DFT results

* Sn(NH₂)I in Immm, orthorhombic: r²SCAN with independent particles and optB86b-vdW's gap, where absorption reaches 1 per μm E(α = 1 μm⁻¹) 1.27 eV
* ordered Rb₀.₂₅K₀.₇₅Te in P6̄m2, hexagonal: an independent-particle absorption spectrum (r²SCAN, shifted to HSE06's gap) E(α = 1 μm⁻¹) 2.98 eV, ε∞ (IPA) 4.43, variation of the optical absorption onset with polarisation 0.83 eV, calculated blueshift of the optical absorption onset from the electronic band gap 1.99 eV
* GeSeS in Pm, monoclinic, gap: HSE06, wavelength: 589, thickness: 500: r²SCAN+D4 with independent particles and HSE06's gap, where absorption reaches 1 per μm E(α = 1 μm⁻¹) 2.04 eV
* NaNbTe₂ in R3m, rhombohedral: r²SCAN+rVV10 with independent particles and G0W0's gap, where absorption reaches 1 per μm (remark: by direct transitions alone, 0.37 eV above the indirect gap) E(α = 1 μm⁻¹) 1.16 eV
* trigonal Cs₃Sb₂Cl₉ in P3̄m1, trigonal: r²SCAN+rVV10 with independent particles and HSE06's gap, where absorption reaches 1 per μm (remark: by direct transitions alone, 0.14 eV above the indirect gap) E(α = 1 μm⁻¹) 3.03 eV
* BaAg₂S₂ in P3̄m1, trigonal, gap: HSE06, wavelength: 589, thickness: 500: r²SCAN with independent particles and HSE06's gap, where absorption reaches 1 per μm E(α = 1 μm⁻¹) 2.01 eV
* tetragonal Sr₂MgMoO₆: r²SCAN with independent particles and HSE06's gap, where absorption reaches 1 per μm E(α = 1 μm⁻¹) 3.80 eV
* BaNb₂WSe₆ in P6̄2m, hexagonal: r²SCAN+rVV10 with independent particles and r²SCAN+rVV10's gap, where absorption reaches 1 per μm (remark: by direct transitions alone, 0.05 eV above the indirect gap) E(α = 1 μm⁻¹) 1.28 eV
* YTeI in Pmmn, orthorhombic, gap: HSE06, wavelength: 589, thickness: 500: r²SCAN with independent particles and HSE06's gap, where absorption reaches 1 per μm (remark: by direct transitions alone, 0.79 eV above the indirect gap) E(α = 1 μm⁻¹) 2.75 eV
* K2Mg2TeO6 in C2/m: r²SCAN with independent particles and HSE06's gap, where absorption reaches 1 per μm (remark: by direct transitions alone, 0.58 eV above the indirect gap) E(α = 1 μm⁻¹) 5.55 eV
* ordered Sn₁.₅Si₀.₅SF₃ in P31m, trigonal: r²SCAN+rVV10 with independent particles and HSE06's gap, where absorption reaches 1 per μm (remark: by direct transitions alone, 0.41 eV above the indirect gap) E(α = 1 μm⁻¹) 2.37 eV
* YIn₃Cl₆ in P2₁, monoclinic, gap: G0W0, wavelength: 589, thickness: 500: r²SCAN+rVV10 with independent particles and G0W0's gap, where absorption reaches 1 per μm E(α = 1 μm⁻¹) 4.73 eV